Simulation summary

DFT (r2SCAN) run on luzonite-type In0.25Ga0.75N (remark: signs depend on the cell's orientation) finished: optical-phonon contribution to the Pockels tensor element r41 = 0.97 pm/V
DFT (r2SCAN) run on GaAgGeS4 (space group I-4, no. 82) (remark: signs depend on the cell's orientation) finished: optical-phonon contribution to the Pockels tensor element r41 = 1.82 pm/V, optical-phonon contribution to the Pockels tensor element r63 = 0.78 pm/V, optical-phonon contribution to the Pockels tensor element r51 = 0.20 pm/V, optical-phonon contribution to the Pockels tensor element r13 = 0.41 pm/V
DFT (r2SCAN) run on BaZnSnF6 (space group P3) (remark: signs depend on the cell's orientation) finished: optical-phonon contribution to the Pockels tensor element r51 = -9.56 pm/V, optical-phonon contribution to the Pockels tensor element r41 = 4.78 pm/V, optical-phonon contribution to the Pockels tensor element r11 = 3.27 pm/V, optical-phonon contribution to the Pockels tensor element r13 = -1.83 pm/V, optical-phonon contribution to the Pockels tensor element r22 = -0.32 pm/V, optical-phonon contribution to the Pockels tensor element r33 = -0.78 pm/V
r²SCAN and r²SCAN+rVV10 run on Ta2FeS6 (space group Cm, no. 8) (remark: signs depend on the cell's orientation) finished: optical-phonon contribution to the Pockels tensor element r21 = -0.36 pm/V, optical-phonon contribution to the Pockels tensor element r62 = -0.36 pm/V, optical-phonon contribution to the Pockels tensor element r11 = 0.33 pm/V, optical-phonon contribution to the Pockels tensor element r31 = 0.09 pm/V, optical-phonon contribution to the Pockels tensor element r33 = -0.05 pm/V, optical-phonon contribution to the Pockels tensor element r53 = 0.01 pm/V
DFT (r2SCAN) run on Al5O6(BO3) (space group Cmc21) (remark: signs depend on the cell's orientation) finished: optical-phonon contribution to the Pockels tensor element r23 = -0.32 pm/V, optical-phonon contribution to the Pockels tensor element r13 = 0.14 pm/V, optical-phonon contribution to the Pockels tensor element r51 = 0.13 pm/V, optical-phonon contribution to the Pockels tensor element r42 = -0.04 pm/V, optical-phonon contribution to the Pockels tensor element r33 = 0.02 pm/V
r²SCAN and r²SCAN+rVV10 run on CaSr2BaSb2O (space group I4mm, no. 107) (remark: signs depend on the cell's orientation) finished: optical-phonon contribution to the Pockels tensor element r33 = 1.98 pm/V, optical-phonon contribution to the Pockels tensor element r13 = -1.72 pm/V, optical-phonon contribution to the Pockels tensor element r51 = -1.54 pm/V
r²SCAN and r²SCAN+rVV10 run on MgCaBaAsP (space group Cmc21, no. 36) (remark: signs depend on the cell's orientation) finished: optical-phonon contribution to the Pockels tensor element r33 = 1.91 pm/V, optical-phonon contribution to the Pockels tensor element r13 = -1.47 pm/V, optical-phonon contribution to the Pockels tensor element r42 = -1.11 pm/V, optical-phonon contribution to the Pockels tensor element r23 = -0.92 pm/V, optical-phonon contribution to the Pockels tensor element r51 = -0.46 pm/V
DFT (r2SCAN) run on AlScCO (space group P63mc, no. 186) (remark: signs depend on the cell's orientation) finished: optical-phonon contribution to the Pockels tensor element r33 = 3.43 pm/V, optical-phonon contribution to the Pockels tensor element r51 = -0.67 pm/V, optical-phonon contribution to the Pockels tensor element r13 = 0.46 pm/V
DFT (r2SCAN) run on In6Ca2BaO12 (space group P-6, no. 174) (remark: signs depend on the cell's orientation) finished: optical-phonon contribution to the Pockels tensor element r22 = 0.10 pm/V, optical-phonon contribution to the Pockels tensor element r11 = -0.04 pm/V
DFT (r2SCAN) run on CaSi7N10 (space group Pc, no. 7) (remark: signs depend on the cell's orientation) finished: optical-phonon contribution to the Pockels tensor element r33 = 2.88 pm/V, optical-phonon contribution to the Pockels tensor element r13 = 2.12 pm/V, optical-phonon contribution to the Pockels tensor element r53 = -1.99 pm/V, optical-phonon contribution to the Pockels tensor element r23 = -1.65 pm/V, optical-phonon contribution to the Pockels tensor element r11 = 0.64 pm/V, optical-phonon contribution to the Pockels tensor element r51 = 0.33 pm/V
DFT (r2SCAN) run on W2BiAgO8 (space group I-4, no. 82) (remark: signs depend on the cell's orientation) finished: optical-phonon contribution to the Pockels tensor element r51 = 2.84 pm/V, optical-phonon contribution to the Pockels tensor element r41 = -2.89 pm/V, optical-phonon contribution to the Pockels tensor element r13 = 0.09 pm/V, optical-phonon contribution to the Pockels tensor element r63 = -0.13 pm/V
r²SCAN and r²SCAN+rVV10 run on Sn3GeS4 (space group Pm) (remark: signs depend on the cell's orientation) finished: optical-phonon contribution to the Pockels tensor element r33 = -2.81 pm/V, optical-phonon contribution to the Pockels tensor element r62 = -0.08 pm/V, optical-phonon contribution to the Pockels tensor element r13 = -0.92 pm/V, optical-phonon contribution to the Pockels tensor element r23 = -0.60 pm/V, optical-phonon contribution to the Pockels tensor element r11 = 1.68 pm/V, optical-phonon contribution to the Pockels tensor element r51 = -0.56 pm/V
r²SCAN and r²SCAN+rVV10 run on BeZnTe2 (space group Pmn21, no. 31) (remark: signs depend on the cell's orientation) finished: optical-phonon contribution to the Pockels tensor element r23 = 0.19 pm/V, optical-phonon contribution to the Pockels tensor element r42 = 0.26 pm/V, optical-phonon contribution to the Pockels tensor element r51 = -0.25 pm/V, optical-phonon contribution to the Pockels tensor element r13 = -0.28 pm/V, optical-phonon contribution to the Pockels tensor element r33 = -0.02 pm/V
r²SCAN and r²SCAN+rVV10 run on TeSe5 (space group C2, no. 5) (remark: signs depend on the cell's orientation) finished: optical-phonon contribution to the Pockels tensor element r22 = -6.95 pm/V, optical-phonon contribution to the Pockels tensor element r61 = 1.44 pm/V, optical-phonon contribution to the Pockels tensor element r12 = 0.77 pm/V, optical-phonon contribution to the Pockels tensor element r63 = 1.30 pm/V, optical-phonon contribution to the Pockels tensor element r32 = -1.04 pm/V, optical-phonon contribution to the Pockels tensor element r43 = -0.85 pm/V
DFT (r2SCAN) run on ordered Mg0.2Zn0.8O (space group P3m1, no. 156) (remark: signs depend on the cell's orientation) finished: optical-phonon contribution to the Pockels tensor element r33 = -0.58 pm/V, optical-phonon contribution to the Pockels tensor element r13 = 0.19 pm/V, optical-phonon contribution to the Pockels tensor element r51 = 0.13 pm/V, optical-phonon contribution to the Pockels tensor element r22 = 0.07 pm/V
r²SCAN and r²SCAN+rVV10 run on TeOF2 (space group P21, no. 4) (remark: signs depend on the cell's orientation) finished: optical-phonon contribution to the Pockels tensor element r32 = 10.4 pm/V, optical-phonon contribution to the Pockels tensor element r12 = 5.92 pm/V, optical-phonon contribution to the Pockels tensor element r52 = -3.44 pm/V, optical-phonon contribution to the Pockels tensor element r43 = 1.71 pm/V, optical-phonon contribution to the Pockels tensor element r22 = 1.22 pm/V, optical-phonon contribution to the Pockels tensor element r63 = -0.66 pm/V
DFT (r2SCAN) run on InGeSbO6 (space group P42nm, no. 102) (remark: signs depend on the cell's orientation) finished: optical-phonon contribution to the Pockels tensor element r33 = 0.05 pm/V, optical-phonon contribution to the Pockels tensor element r13 = -0.08 pm/V, optical-phonon contribution to the Pockels tensor element r51 = -0.04 pm/V
DFT (r2SCAN) run on Li2O2 (space group P-62m, no. 189) (remark: signs depend on the cell's orientation) finished: optical-phonon contribution to the Pockels tensor element r11 = 0.23 pm/V
DFT (r2SCAN) run on BaSiO3 (space group P212121) (remark: signs depend on the cell's orientation) finished: optical-phonon contribution to the Pockels tensor element r63 = -1.24 pm/V, optical-phonon contribution to the Pockels tensor element r41 = -0.17 pm/V, optical-phonon contribution to the Pockels tensor element r52 = 0.05 pm/V
DFT (r2SCAN) run on Ag2SrSiSeS3 (space group P1, no. 1) (remark: signs depend on the cell's orientation) finished: optical-phonon contribution to the Pockels tensor element r22 = 1.69 pm/V, optical-phonon contribution to the Pockels tensor element r11 = 1.16 pm/V, optical-phonon contribution to the Pockels tensor element r53 = -1.74 pm/V, optical-phonon contribution to the Pockels tensor element r32 = -1.53 pm/V, optical-phonon contribution to the Pockels tensor element r43 = -1.32 pm/V, optical-phonon contribution to the Pockels tensor element r21 = -1.24 pm/V
DFT (r2SCAN) run on BiAlB2O6 (space group C2, no. 5) (remark: signs depend on the cell's orientation) finished: optical-phonon contribution to the Pockels tensor element r61 = -3.65 pm/V, optical-phonon contribution to the Pockels tensor element r63 = 1.24 pm/V, optical-phonon contribution to the Pockels tensor element r41 = 1.04 pm/V, optical-phonon contribution to the Pockels tensor element r12 = -2.39 pm/V, optical-phonon contribution to the Pockels tensor element r22 = -2.88 pm/V, optical-phonon contribution to the Pockels tensor element r43 = -1.66 pm/V
DFT (r2SCAN) run on IrSi3P2 (space group P1, no. 1) (remark: signs depend on the cell's orientation) finished: optical-phonon contribution to the Pockels tensor element r33 = 0.10 pm/V, optical-phonon contribution to the Pockels tensor element r53 = 0.06 pm/V, optical-phonon contribution to the Pockels tensor element r12 = 0.16 pm/V, optical-phonon contribution to the Pockels tensor element r31 = -0.09 pm/V, optical-phonon contribution to the Pockels tensor element r61 = 0.00 pm/V, optical-phonon contribution to the Pockels tensor element r11 = -0.03 pm/V
DFT (r2SCAN) run on chalcopyrite GaAgS2 (remark: signs depend on the cell's orientation) finished: optical-phonon contribution to the Pockels tensor element r41 = -1.36 pm/V, optical-phonon contribution to the Pockels tensor element r63 = -1.38 pm/V
DFT (r2SCAN) run on AlCu2BSe4 (space group I-4, no. 82) (remark: signs depend on the cell's orientation) finished: optical-phonon contribution to the Pockels tensor element r51 = 0.04 pm/V, optical-phonon contribution to the Pockels tensor element r13 = -0.06 pm/V, optical-phonon contribution to the Pockels tensor element r41 = 0.29 pm/V, optical-phonon contribution to the Pockels tensor element r63 = -0.20 pm/V
DFT (r2SCAN) run on half-Heusler ZrNiGe (space group F-43m) (remark: signs depend on the cell's orientation) finished: optical-phonon contribution to the Pockels tensor element r41 = -0.52 pm/V